First-principles data

quadruple perovskite CaCu3Mn4O12, at 300 K | r2SCAN+U | lattice thermal conductivity κ_pure of isotopically pure material 17 W/(m·K) | CV 3.33 MJ/(m³ K) | heat-capacity-weighted anharmonic phonon linewidth as a percentage of frequency 1.0 | cubic force at classical thermal amplitudes (% of harmonic) 14